Calculated properties

According to r2SCAN, Tm5Re2O12 [C2/m] has a nearest neighbours (Re–O) of 1.94 Å and a nearest neighbours (Tm–O) of 2.15 Å.
At the r2SCAN+U level, the barium copper mercury oxide Ba₂CuHgO₄ [P4/mmm, No. 123] shows a nearest neighbours (Cu–O) of 1.95 Å, a nearest neighbours (Hg–O) of 1.97 Å and a nearest neighbours (Ba–O) of 2.71 Å.
At the r2SCAN+U level, the strontium scandium molybdenum oxide Sr₂ScMoO₆ [P1̄, No. 2] shows a nearest neighbours (Mo–O) of 1.91 Å, a nearest neighbours (Sc–O) of 2.08 Å and a nearest neighbours (Sr–O) of 2.56 Å.
According to r2SCAN, the calcium aluminum nitride Ca₃AlN₃ [P2₁/c, No. 14] has a nearest neighbours (Al–N) of 1.88 Å and a nearest neighbours (Ca–N) of 2.29 Å.
According to r2SCAN+U+rVV10, the europium iron chloride EuFe₂Cl₈ [P2/c, No. 13] has a nearest neighbours (Fe–Cl) of 2.21 Å and a nearest neighbours (Eu–Cl) of 2.91 Å.
At the r2SCAN level, the palladium platinum telluride Pd₂PtTe₂ [Ibam, No. 72] shows a nearest neighbours (Pd–Te) of 2.63 Å and a nearest neighbours (Pt–Te) of 2.69 Å.
According to r2SCAN, the Sc-Hf-Zr compound Sc₆HfZr₂ [C2/m, No. 12] has a nearest neighbours (Sc–Zr) of 3.16 Å and a nearest neighbours (Sc–Hf) of 3.18 Å.
At the r2SCAN level, YGeSe [I4/mmm] shows a nearest neighbours (Ge–Ge) of 2.73 Å and a nearest neighbours (Y–Se) of 2.86 Å.
At the r2SCAN level, the strontium lanthanum fluoride Sr₂LaF₇ [P3m1, No. 156] shows a nearest neighbours (La–F) of 2.38 Å, a nearest neighbours (Sr–F) of 2.41 Å and a nearest neighbours (F–F) of 2.45 Å.
At the r2SCAN+rVV10 level, the francium copper sulfide FrCu₃S₂ [P3̄m1, No. 164] shows a nearest neighbours (Cu–S) of 2.16 Å and a nearest neighbours (Fr–S) of 3.57 Å.
According to r2SCAN, the Cu-Au-Al compound CuAu₅Al₄ [Immm, No. 71] has a nearest neighbours (Cu–Al) of 2.41 Å and a nearest neighbours (Au–Al) of 2.54 Å.
According to r2SCAN+U, the barium chromium hafnium oxide Ba₂CrHfO₆ [I4/mmm, No. 139] has a nearest neighbours (Cr–O) of 1.92 Å, a nearest neighbours (Hf–O) of 2.08 Å and a nearest neighbours (Ba–O) of 2.84 Å.
At the r2SCAN level, MnCoRh2 [P4/mmm] shows a nearest neighbours (Co–Rh) of 2.60 Å and a nearest neighbours (Mn–Rh) of 2.60 Å.
According to r2SCAN, the Pd-Zn-In-Sn compound Pd₄Zn₂InSn [P4/mmm, No. 123] has a nearest neighbours (Pd–Sn) of 2.73 Å, a nearest neighbours (Pd–Zn) of 2.73 Å and a nearest neighbours (Pd–In) of 2.75 Å.
According to r2SCAN, the Ta-Pt-Sn compound TaPt₆Sn [P4/mmm, No. 123] has a nearest neighbours (Pt–Pt) of 2.76 Å, a nearest neighbours (Ta–Pt) of 2.76 Å and a nearest neighbours (Pt–Sn) of 2.82 Å.
At the r2SCAN level, the Hf-Ni-Pt compound Hf₅Ni₂Pt [Ibam, No. 72] shows a nearest neighbours (Ni–Ni) of 2.44 Å, a nearest neighbours (Hf–Ni) of 2.54 Å and a nearest neighbours (Hf–Pt) of 2.77 Å.
At the r2SCAN level, the yttrium chromium manganese silicide YCrMnSi₂ [I4̄m2, No. 119] shows a nearest neighbours (Si–Si) of 2.38 Å, a nearest neighbours (Cr–Si) of 2.46 Å, a nearest neighbours (Mn–Si) of 2.46 Å and a nearest neighbours (Y–Si) of 3.08 Å.
At the r2SCAN+rVV10 level, C₁₅H₁₅MnN₄O₅ [P1̄, No. 2] shows a nearest neighbours (C–H) of 1.08 Å, a nearest neighbours (C–O) of 1.15 Å, a nearest neighbours (C–N) of 1.34 Å and a nearest neighbours (Mn–C) of 1.76 Å.
According to r2SCAN+rVV10, C11H10N2O3S [P-1] has a nearest neighbours (H–N) of 1.01 Å, a nearest neighbours (C–H) of 1.08 Å, a nearest neighbours (C–O) of 1.23 Å, a nearest neighbours (C–N) of 1.32 Å, a nearest neighbours (C–C) of 1.36 Å and a nearest neighbours (C–S) of 1.76 Å.
According to r2SCAN+rVV10, orthorhombic BiSbSe₃ has a nearest neighbours (Sb–Se) of 2.60 Å and a nearest neighbours (Bi–Se) of 2.78 Å.
According to r2SCAN, the Sr-Ru-Ga compound SrRuGa₄ [Pmma, No. 51] has a nearest neighbours (Ru–Ga) of 2.37 Å and a nearest neighbours (Sr–Ga) of 3.19 Å.
According to r2SCAN, Ba₂Co₄Ge₃As [Amm2, No. 38] has a nearest neighbours (Co–As) of 2.34 Å, a nearest neighbours (Co–Ge) of 2.35 Å and a nearest neighbours (Ba–As) of 3.42 Å.
At the r2SCAN level, the Ba-Ag-Ga-Al compound Ba₂AgGa₄Al₃ [P4̄m2, No. 115] shows a nearest neighbours (Ga–Al) of 2.67 Å, a nearest neighbours (Ag–Ga) of 2.69 Å and a nearest neighbours (Ba–Al) of 3.48 Å.
At the r2SCAN+rVV10 level, the calcium magnesium chloride Ca₅Mg₃Cl₁₆ [Cm, No. 8] shows a nearest neighbours (Mg–Cl) of 2.49 Å and a nearest neighbours (Ca–Cl) of 2.68 Å.
According to r2SCAN, the La-Zn-Al compound La₂Zn₇Al [P4̄m2, No. 115] has a nearest neighbours (Zn–Zn) of 2.49 Å, a nearest neighbours (Zn–Al) of 2.57 Å and a nearest neighbours (La–Zn) of 3.29 Å.
At the r2SCAN+rVV10 level, Tl₅PS₄Cl₂ [Amm2, No. 38] shows a nearest neighbours (P–S) of 2.05 Å, a nearest neighbours (Tl–Cl) of 3.05 Å and a nearest neighbours (Tl–S) of 3.05 Å.
At the r2SCAN+rVV10 level, AlSAt [Pca2₁, No. 29] shows a nearest neighbours (Al–S) of 2.29 Å and a nearest neighbours (Al–At) of 2.57 Å.
According to r2SCAN+U, the potassium silver neptunium oxide K₄AgNp₃O₁₂ [Im3̄m, No. 229] has a nearest neighbours (Np–O) of 1.92 Å, a nearest neighbours (Ag–O) of 2.34 Å and a nearest neighbours (K–O) of 3.01 Å.
At the r2SCAN level, W2GaSi3 [P4mm] shows a nearest neighbours (W–Si) of 2.58 Å, a nearest neighbours (Si–Si) of 2.64 Å and a nearest neighbours (Ga–Si) of 2.65 Å.
At the r2SCAN+rVV10 level, Gd₂TeI₂ [R3̄m, No. 166] shows a nearest neighbours (Gd–Te) of 3.02 Å and a nearest neighbours (Gd–I) of 3.17 Å.
At the r2SCAN+rVV10 level, BaGeAs₂ [I4̄2d, No. 122] shows a nearest neighbours (Ge–As) of 2.43 Å and a nearest neighbours (Ba–As) of 3.31 Å.
At the r2SCAN level, the silver titanium fluoride Ag₆TiF₁₂ [R3̄, No. 148] shows a nearest neighbours (Ti–F) of 1.88 Å and a nearest neighbours (Ag–F) of 2.18 Å.